Simulation summary

At the r2SCAN+rVV10 level, lithium indate (R-3m) shows a net magnetic moment of 0.00 μB per formula unit.